formula	symmetry	case	theory	remark	result
CoCu11	C2/m	+1.5% biaxial strain in the (010) plane	r2SCAN	doubtful	strain-induced change in total energy 4.751 meV/atom
SC16 GaAs	Pa-3, #205	(001)-plane biaxial strain: +2.4%, cell clamped out of plane	r²SCANh	-	strain-induced change in total energy 12.12 meV/atom; average in-plane normal stress (+ tensile, − compressive) 3.711 GPa
ordered Ge0.75Si0.25	Pmma, #51	-3% equibiaxial strain in (010)	rSCAN	-	strain-induced change in total energy 24.08 meV/atom; average in-plane normal stress (+ tensile, − compressive) -5.980 GPa
GeCu2O4	C2/c	+1.2% uniaxial strain along [100]	MACE-MPA-0+D3(BJ) (machine-learned potential)	-	strain-induced change in total energy 0.949 meV/atom; uniaxial tensile stress (negative in compression) 2.300 GPa
AgK3Rb2O2Te	Pmm2, #25	+1% equibiaxial strain in (100)	MACE-MPA-0 (machine-learned potential)	-	strain-induced change in total energy 0.993 meV/atom; average in-plane normal stress (+ tensile, − compressive) 0.477 GPa
ordered CdSe0.6Te0.4	Imm2, #44	(010)-plane biaxial strain: +1.6%, cell clamped out of plane	PBEsol	-	strain-induced change in total energy 4.977 meV/atom; average in-plane normal stress (+ tensile, − compressive) 1.585 GPa
Mg5S3SeTe	Imm2, #44	shear strain of +2.25% between the [100] and [010] directions	r2SCAN	-	strain-induced change in total energy 0.491 meV/atom; stress in shear 0.276 GPa
fluorite-type Al2Pt	-	+2% axial strain in the [111] direction	MACE-MPA-0 (machine-learned potential)	-	strain-induced change in total energy 2.489 meV/atom; uniaxial tensile stress (negative in compression) 2.240 GPa
SrHOI	P63mc, #186	-2% equibiaxial strain in (0001)	r2SCAN	-	strain-induced change in total energy 4.751 meV/atom; average in-plane normal stress (+ tensile, − compressive) -1.723 GPa
wurtzite Si0.5Ge0.5	-	-2.4% equibiaxial strain in (0001)	r2SCAN	-	strain-induced change in total energy 17.86 meV/atom; average in-plane normal stress (+ tensile, − compressive) -5.717 GPa
Co3Si	P63/mmc, #194	+2.4% axial strain in the [0001] direction	GFN1-xTB (tight binding)	-	strain-induced change in total energy 6.287 meV/atom; uniaxial tensile stress (negative in compression) 6.905 GPa
Ir4Fe11Mn	Pm-3m, #221	-1.6% equibiaxial strain in (001)	PET-OMat-S (machine-learned potential)	-	strain-induced change in total energy 4.656 meV/atom; average in-plane normal stress (+ tensile, − compressive) -3.633 GPa
HgAg2GeS4	I-42m, #121	(001)-plane biaxial strain: -3%, cell clamped out of plane	PET-OMAD-S (machine-learned potential)	-	strain-induced change in total energy 17.74 meV/atom; average in-plane normal stress (+ tensile, − compressive) -4.531 GPa
fcc Ag	-	+1% axial strain in the [110] direction	PET-MAD-S 1.6 (machine-learned potential)	-	strain-induced change in total energy 0.431 meV/atom; uniaxial tensile stress (negative in compression) 0.772 GPa
monoclinic AlNbO4	C2/m	+3% shear strain between [100] and [010]	PET-MAD-S 1.6 (machine-learned potential)	-	strain-induced change in total energy 2.108 meV/atom; stress in shear 1.882 GPa
PtNiCo2W2Ti2	Cmmm, #65	(001)-plane biaxial strain: +1%, cell clamped out of plane	SevenNet-0 (machine-learned potential)	-	strain-induced change in total energy 4.722 meV/atom; average in-plane normal stress (+ tensile, − compressive) 5.303 GPa
Ga3Al2As3P2	Cm	+2.25% shear strain between [001] and [010]	PBEsol	-	strain-induced change in total energy 1.958 meV/atom; stress in shear 1.285 GPa
RhHfP	Pnma, #62	+1.5% equibiaxial strain in (001)	HSE03	-	strain-induced change in total energy 7.962 meV/atom; average in-plane normal stress (+ tensile, − compressive) 5.590 GPa
PdNiPt5Si2	I-4m2, #119	(001)-plane biaxial strain: +1%, cell clamped out of plane	PET-MAD-S 1.6 (machine-learned potential)	-	strain-induced change in total energy 3.928 meV/atom; average in-plane normal stress (+ tensile, − compressive) 3.825 GPa
CsCl-type AlPd	-	-0.8% equibiaxial strain in (001)	MS-PBEl	doubtful: the k-mesh, or the interpolation on it, may be too coarse	strain-induced change in total energy 0.160 meV/atom; average in-plane normal stress (+ tensile, − compressive) -0.709 GPa
TaNi5	F-43m	-2.4% uniaxial strain along [111]	EAM (force field)	-	strain-induced change in total energy 4.128 meV/atom; uniaxial tensile stress (negative in compression) -4.660 GPa
W8Nb	I4/mmm, #139	+3% equibiaxial strain in (001)	MACE-MPA-0 (machine-learned potential)	-	strain-induced change in total energy 51.39 meV/atom; average in-plane normal stress (+ tensile, − compressive) 15.81 GPa
rock-salt InN	-	shear strain of +2.25% between the [110] and [001] directions	MACE-MPA-0 (machine-learned potential)	-	strain-induced change in total energy 2.172 meV/atom; stress in shear 2.394 GPa
RhCoRu6Sc8	Cmmm, #65	+3% axial strain in the [010] direction	PET-OMAD-S (machine-learned potential)	-	strain-induced change in total energy 8.089 meV/atom; uniaxial tensile stress (negative in compression) 5.440 GPa
Ga6N2P3As	P3m1, #156	shear strain of +3% between the [1-100] and [0001] directions	optPBE-vdW	-	strain-induced change in total energy 2.223 meV/atom; stress in shear 1.281 GPa
Sn3Ge5	P-4m2	+1.5% biaxial strain in the (110) plane	PET-MAD-S 1.6 (machine-learned potential)	-	strain-induced change in total energy 2.745 meV/atom; average in-plane normal stress (+ tensile, − compressive) 1.091 GPa
ordered AlAs0.5Sb0.5	R3m, #160	+2% axial strain in the [0001] direction	PBEsol	-	strain-induced change in total energy 3.380 meV/atom; uniaxial tensile stress (negative in compression) 2.107 GPa
V8Au	I4/mmm	+2% biaxial strain in the (001) plane, other dimensions held	PET-OMat-S (machine-learned potential)	-	strain-induced change in total energy 12.90 meV/atom; average in-plane normal stress (+ tensile, − compressive) 7.098 GPa
tetragonal zircon VBiO4	I41/amd, #141	(001)-plane biaxial strain: +1.6%, cell clamped out of plane	LDA	-	strain-induced change in total energy 5.433 meV/atom; average in-plane normal stress (+ tensile, − compressive) 3.677 GPa
27R-SiC	-	+1% axial strain in the [0001] direction	Tersoff (force field)	-	strain-induced change in total energy 1.692 meV/atom; uniaxial tensile stress (negative in compression) 5.215 GPa
HgCuAgGeTe4	I-4, #82	under uniaxial strain of +1.6% in the [110] direction, other dimensions fixed	PET-OMAD-S (machine-learned potential)	-	strain-induced change in total energy 1.674 meV/atom; uniaxial tensile stress (negative in compression) 1.130 GPa
ordered In0.5Al0.5P	R3m, #160	(11-20)-plane biaxial strain: +3%, cell clamped out of plane	PET-OMat-S+D3(BJ) (machine-learned potential)	-	strain-induced change in total energy 21.89 meV/atom; average in-plane normal stress (+ tensile, − compressive) 4.814 GPa